Computed values

LuPS4 (lutetium thiophosphate) in #14, (100) surface, terminated by S over S and S, from the bulk band edges / HSE06 hybrid DFT / surface ionization potential 7.1 eV
PBr7 (phosphorus heptabromide) in #62, (111) surface, terminated by Br over Br and 2 Br, from the bulk band edges / r2SCAN+rVV10 / surface ionization potential 6.4 eV
CuIn2PSe2 in #119, (116) surface, terminated by Se over CuIn2P, from the bulk band edges / HSE06 hybrid DFT / surface ionization potential 5.4 eV
Ca2V2O7 (calcium pyrovanadate) in #12, (010) surface, terminated by Ca over 2 O, from the bulk band edges / HSE06 hybrid DFT / surface ionization potential 6.7 eV